{"formula": "orthorhombic Bi₂SSe₂", "sg": "Pnma", "xc": "r2SCAN+rVV10", "cell volume [Å³]": 540.5, "number of atoms in the cell": 20}
{"formula": "V3Cr2Rh", "sg": "P4/mmm", "xc": "r²SCAN", "unit cell volume (Z = 1) [Å³]": 78.00}
{"formula": "LaAg3Al", "sg": "I4mm", "xc": "r²SCAN", "unit cell volume [Å³]": 219.8, "number of formula units Z": 2}
{"formula": "triclinic PON (phosphoryl nitride)", "sg": "P1", "xc": "r2SCAN+rVV10", "volume of the unit cell (Z = 4) [Å³]": 179.4}
{"formula": "Li2RaSnSe4", "sg": "I-42m", "xc": "HSE06", "unit cell volume [Å³]": 450.3, "number of formula units Z": 2, "volume per atom [Å³]": 28.14}
{"formula": "cubic Ba₂AuBi", "sg": "Fm-3m", "xc": "PBEsol", "unit cell volume [Å³]": 549.4, "number of atoms in the cell": 16, "volume per atom [Å³]": 34.34}
{"formula": "monoclinic Ge₂Sn₂TeSSe₂", "sg": "Cm", "xc": "rev-vdW-DF2", "unit cell volume [Å³]": 416.2, "number of formula units Z": 2, "volume per atom [Å³]": 26.01}
{"formula": "monoclinic Zn₃N₂O₈", "sg": "P2₁/c", "xc": "revPBE+D3(BJ)", "unit-cell volume (26 atoms) [Å³]": 262.9, "volume per atom [Å³]": 10.11}
{"formula": "In2Al4P3As3", "sg": "P3m1", "xc": "revPBE0", "cell volume V (Z = 1) [Å³]": 282.7}
{"formula": "33R-carborundum", "xc": "MEAM (force field)", "volume of the unit cell (hexagonal axes, Z = 33) [Å³]": 683.3, "volume per atom [Å³]": 10.35}
{"formula": "Ba2NiSn6", "sg": "P-3m1", "xc": "r²SCAN", "volume of the unit cell (Z = 1) [Å³]": 263.2}
{"formula": "Ti2SnO6", "sg": "Pbcn", "xc": "HSE06", "unit-cell volume [Å³]": 383.8, "number of atoms in the cell": 36, "volume per atom [Å³]": 10.66}
{"formula": "Ti2SnC MAX phase", "sg": "P63/mmc", "xc": "optB88-vdW", "conventional cell volume (8 atoms) [Å³]": 119.8}
{"formula": "monoclinic NaCeP₂Se₆", "sg": "P2₁/c", "xc": "r²SCAN", "unit cell volume (40 atoms) [Å³]": 1042}
{"formula": "GeTiO3", "sg": "Pm-3m", "xc": "RPBE", "volume of the unit cell (Z = 1) [Å³]": 59.86}
{"formula": "SiTeS", "sg": "P21/c", "xc": "r2SCANh", "cell volume [Å³]": 375.2, "number of formula units Z": 4, "volume per atom [Å³]": 31.27}